Crystal, Symmetry, Method, Result
Cu3CdTi4O12, "Im-3, no. 204", BLYP, cell volume V (Z = 2) 426.4 Å³
SnSiGe2, "R3m, no. 160", DFT-PBEsol, cell volume V (hexagonal axes) 298.0 Å³; number of formula units Z 3; volume per atom 24.83 Å³
URuGa5, P4/mmm, PET-OMat-S (machine-learned potential), cell volume V (7 atoms) 128.1 Å³
Bi7Te5, "P-3m1, no. 164", r²SCAN+D4, cell volume V 419.6 Å³; number of atoms in the cell 12
TmPt4In, "F-43m, no. 216", DFT-r2SCAN, cell volume V 431.0 Å³; number of atoms in the cell 24
pyroxene CaZnGe2O6, -, DFT-r2SCAN, cell volume V (Z = 4) 477.6 Å³
LiCdAs, "P63mc, no. 186", PET-OMAD-S (machine-learned potential), cell volume V (6 atoms) 120.2 Å³
Ta2BS2, "R-3m, no. 166", DFT-PBEsol, cell volume V (hexagonal axes) 240.6 Å³; number of atoms in the cell 15